DFT results

When La2AgGaTe5 (Cmc21) is calculated with r2SCAN+rVV10, the electron mass (along a) is 0.18 m_e, the electron mass (along c) is 1.1 m_e and the electron mass (along b) is 2.3 m_e. When Li10N3Cl (P-6m2) is calculated with r2SCAN, the electron mass (in the ab plane) is 0.41 m_e and the electron mass (along c) is 0.38 m_e. We ran r2SCAN on Sr2CeN2Cl2 (I4/mmm) and found that its electron mass (in the ab plane) is 16 m_e. We ran r2SCAN+rVV10 on C7H9NO2 (P-1, No. 2) and found that its electron mass (at 3° from c) is 2.1 m_e and its electron mass (at 6° from [1−10]) is 16 m_e. We ran r2SCAN+U+rVV10 on CsKCo2Cl8 (P-1, No. 2) and found that its electron mass (at 2° from c) is 24 m_e and its electron mass (at 2° from b) is 39 m_e. When NpBr3F (Ima2, No. 46) is calculated with r2SCAN+rVV10, the electron mass (along a) is 7.7 m_e, the electron mass (along c) is 14 m_e and the electron mass (along b) is 16 m_e. We ran r2SCAN on Ga(SO4)F (C2/c, No. 15) and found that its electron mass (at 5° from [10−1]) is 0.38 m_e, its electron mass (at 5° from [101]) is 0.55 m_e and its electron mass (along b) is 0.66 m_e. When Sr2CuF7 (C2/c, No. 15) is calculated with r2SCAN, the electron mass (at 23° from [101]) is 2.0 m_e and the electron mass (at 12° from [10−1]) is 5.0 m_e. When Na3UGe2Se6 (C2/m) is calculated with r2SCAN+rVV10, the electron mass (along b) is 5.4 m_e, the electron mass (at 18° from a) is 11 m_e and the electron mass (at 18° from the normal to the ab plane) is 25 m_e. When CoMn3O8 (R-3m) is calculated with r2SCAN+U, the electron mass (in the ab plane) is 4.6 m_e and the electron mass (along c) is 3.1 m_e. We ran r2SCAN+rVV10 on Cs2RaI4 (C2/m) and found that its electron mass (along b) is 0.43 m_e, its electron mass (at 12° from the normal to the bc plane) is 0.47 m_e and its electron mass (at 12° from c) is 1.8 m_e. We ran r2SCAN+rVV10 on C9H14ClNO4S2 (P-1) and found that its electron mass (along a) is 1.5 m_e and its electron mass (at 11° from b) is 8.9 m_e. When V4O5F7 (P1, No. 1) is calculated with r2SCAN+U, the electron mass (at 33° from the normal to the bc plane) is 0.78 m_e and the electron mass (at 31° from c) is 16 m_e. When Y4N2S3 (C2/c) is calculated with r2SCAN, the electron mass (at 7° from the normal to the bc plane) is 0.79 m_e, the electron mass (along b) is 1.6 m_e and the electron mass (at 7° from c) is 7.7 m_e. We ran r2SCAN on AgPd(SO4)2 (P-1, No. 2) and found that its electron mass (at 5° from [110]) is 6.3 m_e, its electron mass (at 19° from [10−1]) is 14 m_e and its electron mass (at 30° from [1−11]) is 31 m_e. We ran r2SCAN on VBO4 (P-1, No. 2) and found that its electron mass (at 9° from a) is 5.8 m_e and its electron mass (at 7° from c) is 18 m_e. We ran r2SCAN on Hf3Pd4Bi2Sb2 (I-42m, No. 121) and found that its electron mass (in the ab plane) is 0.19 m_e and its electron mass (along c) is 0.91 m_e. We ran r2SCAN on BiGeF5 (P1) and found that its electron mass (at 23° from [110]) is 0.95 m_e, its electron mass (at 21° from [1−11]) is 1.2 m_e and its electron mass (at 12° from [1−1−1]) is 5.1 m_e. We ran r2SCAN+rVV10 on C8H8ClNO2 (P2_1, No. 4) and found that its electron mass (along a) is 2.2 m_e and its electron mass (along b) is 11 m_e. We ran r2SCAN+rVV10 on C9H12BNO4 (P2_1, No. 4) and found that its electron mass (along b) is 2.4 m_e, its electron mass (at 11° from a) is 5.1 m_e and its electron mass (at 11° from the normal to the ab plane) is 17 m_e. We ran r2SCAN on Mg5NpN5 (C2/m) and found that its electron mass (along b) is 1.5 m_e, its electron mass (at 9° from the normal to the ab plane) is 9.7 m_e and its electron mass (at 9° from a) is 13 m_e. We ran r2SCAN+rVV10 on C42H22N8O2 (C2, No. 5) and found that its electron mass (along c) is 1.8 m_e and its electron mass (along b) is 2.5 m_e. We ran r2SCAN on RaAuO2 (C2/m, No. 12) and found that its electron mass (at 7° from the normal to the bc plane) is 0.56 m_e, its electron mass (at 7° from c) is 2.8 m_e and its electron mass (along b) is 4.5 m_e. When Mg2Hg2RuO6 (C2/m, No. 12) is calculated with r2SCAN, the electron mass (at 3° from c) is 1.1 m_e, the electron mass (along b) is 1.7 m_e and the electron mass (at 3° from the normal to the bc plane) is 4.6 m_e. When BaSrPdO3 (Imm2, No. 44) is calculated with r2SCAN, the electron mass (along b) is 0.17 m_e, the electron mass (along a) is 6.0 m_e and the electron mass (along c) is 8.3 m_e. We ran r2SCAN+rVV10 on NaTl2InCl4 (P2/m, No. 10) and found that its electron mass (at 4° from [10−1]) is 0.39 m_e, its electron mass (along b) is 0.57 m_e and its electron mass (at 3° from [101]) is 0.58 m_e. When Cu2CoF9 (C2/m, No. 12) is calculated with r2SCAN+U, the electron mass (along a) is 1.2 m_e, the electron mass (along b) is 1.4 m_e and the electron mass (along c) is 20 m_e. When CsRbCdPb (P2_1/m, No. 11) is calculated with r2SCAN, the electron mass (along b) is 0.42 m_e, the electron mass (at 7° from [10−1]) is 0.61 m_e and the electron mass (at 3° from [101]) is 1.1 m_e. When Na2Co(SeO4)2·2H2O (P-1, No. 2) is calculated with r2SCAN+U, the electron mass (at 7° from a) is 0.56 m_e, the electron mass (at 26° from b) is 0.61 m_e and the electron mass (at 14° from the normal to the ab plane) is 0.63 m_e. When Sc2NpO6 (P42/mnm) is calculated with r2SCAN, the electron mass (in the ab plane) is 18 m_e and the electron mass (along c) is 16 m_e. When C7H19IN2 (P2_1, No. 4) is calculated with r2SCAN+rVV10, the electron mass (at 3° from the normal to the ab plane) is 1.3 m_e, the electron mass (along b) is 2.8 m_e and the electron mass (at 3° from a) is 2.9 m_e. When Ca2VO4 (Pbam) is calculated with r2SCAN+U, the electron mass (along c) is 3.9 m_e and the electron mass (along b) is 22 m_e.